| Crystal | Symmetry | System | Method | Remark | Result |
|---|---|---|---|---|---|
| CNZr₂ | Pmmm | 3 + 3 superlattice | r2SCAN | - | volume per atom 12.6 Å³/atom |
| Cr₂F₆Li | Pc | - | r2SCAN+U shifted to the HSE06 gap | - | refractive index n (λ → ∞) 1.62; electronic contribution to the dielectric constant 2.63; real part of the complex refractive index at 589 nm 1.73; long-wavelength birefringence 0.053; optical anisotropy Δn (589 nm) 0.128; energy at which direct absorption first reaches 1 per micrometre 2.63 eV |
| chalcopyrite GaLiTe₂ | - | - | r2SCAN+rVV10 | - | heat of formation -0.72 eV atom⁻¹ |
| InP | - | - | r2SCANh | - | magnetic moment 0.00 μB/atom |
| CsLiP₂S₈U | R3̄c | - | r2SCAN+rVV10 | - | volume per atom 24.9 Å³/atom |
| Ruddlesden–Popper O₇Ru₂Sr₃ | I4/mmm | - | r2SCAN | - | shear modulus G 81 GPa; elastic modulus (E) 207 GPa |
| PdSiTe4 | Cmc21 | - | r2SCAN+rVV10 | - | number of 4d electrons per palladium atom in filled states 9.1; centre of gravity of the occupied Pd 4d states with respect to the Fermi energy -4.28 eV; number of 3p electrons per silicon atom in filled states 2.5; number of 5s electrons per tellurium atom in filled states 1.9; centre of gravity of the occupied Te 5s states with respect to the Fermi energy -11.94 eV; number of 5p electrons per tellurium atom in filled states 4.1 |
| BeO | - | vacancy-mediated In diffusion on the Be sublattice, wurtzite, charge state -1 | CCSD(T) embedded in RPA+ | this method missed its lab check | migration barrier in the (0 0 1) plane 2.17 eV |
| AgAu₅Zn | P4/mmm | - | r2SCAN | - | volume per atom 17.8 Å³/atom |
| Bi₄F₁₃K | I4̄ | - | HSE06 | - | theoretical direct gap Eg^dir 6.81 eV; theoretical band gap including spin-orbit coupling 5.81 eV; theoretical Eg^dir (with SOC) 6.01 eV |
| Co₃Fe₂ | C2/m | - | r2SCAN | - | magnetisation μ0M 2.33 T; spin polarisation P(EF) -54 % |
| GeN₄SiZn₂ | I4̄ | V_Si defect | HSE06 | further charges may be stable | (4+/2+) charge transition level above the VBM 0.56 eV; (4+/2+) charge transition level below the CBM 3.44 eV; (2+/+) charge transition level above the VBM 1.31 eV; (2+/+) charge transition level below the CBM 2.69 eV; (+/0) charge transition level above the VBM 2.01 eV; (+/0) charge transition level below the CBM 1.99 eV |